optB88-vdW gives C3TiVW [P3m1] a density of states N(E) averaged over approximately EF ± 0.2 eV of 0.508 states/eV per atom.
PBEsol gives B19 MoRh [Pmma] (+2.4% uniaxial strain along [010]) a density of states N(E) averaged over approximately EF ± 0.2 eV of 0.787 states/eV per atom, a Fermi-surface average of vF of 4.983 10⁵ m/s and a uniaxial tensile stress (negative in compression) of 10.27 GPa.
PBEsol predicts that HfPt3Zn2 [P4/mmm] (in the VPt3Zn2 lattice) has a density of states N(E) averaged over approximately EF ± 0.2 eV of 0.370 states/eV per atom.
LDA gives Al5NbNi2 [I4/mmm] a density of states N(E) averaged over approximately EF ± 0.2 eV of 0.294 states/eV per atom.
LDA predicts that HfTaMoRu [P4mm] has a density of states N(E) averaged over approximately EF ± 0.2 eV of 0.749 states/eV per atom and a Fermi-surface average of vF of 4.019 10⁵ m/s.
HSE03 predicts that GeSi7C2 [R3m] (-3% biaxial strain in the (0001) plane, other dimensions held) has a density of states N(E) averaged over approximately EF ± 0.2 eV of 0.092 states/eV per atom, a ΔE vs. the undeformed cell of 23.82 meV/atom and a mean in-plane stress (negative in compression) of -7.814 GPa.
PBEsol gives TaW4Mo5 [P4/mmm] (remark: doubtful) a density of states N(E) averaged over approximately EF ± 0.2 eV of 0.580 states/eV per atom.
LDA predicts that beta-wolfram (ε_biax = +1.2% in the (110) plane) has a density of states N(E) averaged over approximately EF ± 0.2 eV of 0.317 states/eV per atom, a ΔE vs. the undeformed cell of 7.391 meV/atom and a mean in-plane stress (negative in compression) of 6.266 GPa.
HSE06 gives BaCu2P2 [I4/mmm] a density of states N(E) averaged over approximately EF ± 0.2 eV of 0.410 states/eV per atom.
HISS predicts that CdSn4Te5 [I4/m] has a density of states N(E) averaged over approximately EF ± 0.2 eV of 0.069 states/eV per atom.
rev-vdW-DF2 gives Ge2Mg2SeTe3 [P3m1] a density of states N(E) averaged over approximately EF ± 0.2 eV of 0.215 states/eV per atom.
PBEsol+SOC gives Cl6CuMnRb2 [P-3m1] a density of states N(E) averaged over approximately EF ± 0.2 eV of 0.475 states/eV per atom, a largest local magnetic moment (spin contribution) of 4.121 μ_B and a maximum magnitude of the site-projected orbital moment of 0.047 μ_B.
WC gives Sn2Te2Se [Cmc21] (-2.25% uniaxial strain along [100]) a density of states N(E) averaged over approximately EF ± 0.2 eV of 0.474 states/eV per atom.
vdW-DF gives TaRuCu2 [I4/mmm] a density of states N(E) averaged over approximately EF ± 0.2 eV of 0.416 states/eV per atom and a Fermi-surface average of vF of 4.327 10⁵ m/s.
r2SCAN+SOC gives Ba2CuZn [R3m] a density of states N(E) averaged over approximately EF ± 0.2 eV of 0.866 states/eV per atom and a Fermi-surface average of vF of 3.705 10⁵ m/s.
WC predicts that RhSi2V2 [P4/mbm] has a density of states N(E) averaged over approximately EF ± 0.2 eV of 0.816 states/eV per atom.
HSE06 gives NbRu3Ta [Cmcm] a density of states N(E) averaged over approximately EF ± 0.2 eV of 0.384 states/eV per atom.
PBEsol predicts that In3Al2N2As3 [R3m] (on the lattice of In3Al2N2P3) has a density of states N(E) averaged over approximately EF ± 0.2 eV of 0.070 states/eV per atom.
LDA gives TaNb4Ru5 [P2/m] (at 5 GPa) a density of states N(E) averaged over approximately EF ± 0.2 eV of 0.658 states/eV per atom.
PBEsol predicts that Fe4Ga5Ir [P4/mmm] (in the Fe4IrAl5 lattice) has a density of states N(E) averaged over approximately EF ± 0.2 eV of 0.889 states/eV per atom, a spin polarization near EF of -64.68 % and a largest local magnetic moment (spin contribution) of 0.792 μ_B.
AM05 gives Co2Si2Ti [I4/mmm] a density of states N(E) averaged over approximately EF ± 0.2 eV of 0.544 states/eV per atom.
r2SCAN gives Ti8W [I4/mmm] (in the V8W lattice) a density of states N(E) averaged over approximately EF ± 0.2 eV of 1.448 states/eV per atom.
PBEsol gives Ag4Pd2Ti [C2/m] a density of states N(E) averaged over approximately EF ± 0.2 eV of 0.481 states/eV per atom.
vdW-DF2 predicts that TaRhAu [I4mm] (-3.6% biaxial strain in the (001) plane) has a density of states N(E) averaged over approximately EF ± 0.2 eV of 0.672 states/eV per atom and a Fermi-surface average of vF of 3.616 10⁵ m/s.
HSE06 predicts that GePbS3 [P-31m] (remark: doubtful) has a density of states N(E) averaged over approximately EF ± 0.2 eV of 0.392 states/eV per atom.
r2SCAN+rVV10 predicts that Hf2MoAs6 [C222] (remark: doubtful) has a density of states N(E) averaged over approximately EF ± 0.2 eV of 0.508 states/eV per atom.
HSE06 gives Sr4CuAu [P4/mmm] a density of states N(E) averaged over approximately EF ± 0.2 eV of 0.918 states/eV per atom.
optB88-vdW gives Ti2Rh2GaAl [P-6m2] a density of states N(E) averaged over approximately EF ± 0.2 eV of 0.661 states/eV per atom.
mBEEF gives CaPt3Sc2 [P4/mmm] ([001] axis strained uniaxially by +3%) a density of states N(E) averaged over approximately EF ± 0.2 eV of 0.518 states/eV per atom.
PBEsol predicts that Ba2FeO6Pt [Fm-3m] (+1.6% equibiaxial strain in (110), other strain components zero) has a density of states N(E) averaged over approximately EF ± 0.2 eV of 0.500 states/eV per atom, a spin polarization near EF of -14.45 %, a largest local magnetic moment (spin contribution) of 3.521 μ_B, a ΔE vs. the undeformed cell of 6.258 meV/atom and a mean in-plane stress (negative in compression) of 5.042 GPa.
PBEsol+SOC gives HoNi3B2 [P6/mmm] (remark: not the ground state; doubtful) a density of states N(E) averaged over approximately EF ± 0.2 eV of 1.200 states/eV per atom.
PBEsol gives BaRu3Ni2 [P6/mmm] a density of states N(E) averaged over approximately EF ± 0.2 eV of 1.532 states/eV per atom, a GH of 33.58 GPa, a VRH-averaged elastic modulus E of 94.31 GPa, an elastic modulus C11 of 191.6 GPa, an elastic modulus C12 of 165.7 GPa and an elastic modulus C13 of 126.8 GPa.